Simulation summary

formula & symmetry & case & functional & electronic specific-heat coefficient γ [mJ/(mol K²)] \\
\hline
Ru₂Co₃Pd₂ & C2/m & on the lattice of Fe2Co3Pd2 & PBEsol+DMFT & 56.133 \\
AuNi5Sn2 & I4/mmm & - & PBEsol+DMFT & 14.624 \\
SrFeRhP₂ & I4̄m2 & - & PBEsol+DMFT & 6.130 \\
AlSc₃Ru₂ & P4/mmm & - & PBEsol+DMFT & 7.974 \\
Cu₄Pd₂Co₈NiPt & I4/mmm & - & PBEsol+DMFT & 335.5 \\
NiAu₂Sn₄ & C2/m & - & PBEsol+DMFT & 7.364 \\
TiRePd₅Cu & Immm & - & PBEsol+DMFT & 31.960 \\
L12 TiAl3 & Pm-3m & - & PBEsol+DMFT & 5.908 \\
Ti₃Fe₂Al & P4/mmm & - & PBEsol+DMFT & 17.322 \\
HfZrTiSe₆ & P3m1 & on the lattice of HfZrTiS6 & PBEsol+DMFT & 2.475 \\
L21 TaCo₂Al(110) surface & - & 6.2 Å film & PBEsol+DMFT & 11.312 \\
TiB₃ & C2/m & - & PBEsol+DMFT & 2.036 \\
Ir₃NiCu₂ & P4mm & - & PBEsol+DMFT & 16.194 \\
TiCo₂Sn & I4/mmm & - & PBEsol+DMFT & 25.764 \\
IrCo₁₂Ga₃ & P4/mmm & - & PBEsol+DMFT & 150.62 \\
Ti₂CrCoPt₂Al₂ & Pmmm & - & PBEsol+DMFT & 15.616 \\
CrNi5 & P4/mmm & - & PBEsol+DMFT & 52.800 \\
HfNbN & P4/nmm & - & PBEsol+DMFT & 4.299 \\
FeIr3 & P4/mmm & +1.5% biaxial strain in the (001) plane & PBEsol+DMFT & 15.800 \\
Ti2Co3Sn2 & R3m & - & PBEsol+DMFT & 49.637 \\
V₃Co₆ZnGa₂ & Immm & - & PBEsol+DMFT & 84.97 \\
Ru₂Rh & I4/mmm & - & PBEsol+DMFT & 7.416 \\
NbZrTa₂Si₂ & I4mm & - & PBEsol+DMFT & 4.896 \\
Ni₃PtAu₄ & R3̄m & - & PBEsol+DMFT & 74.320 \\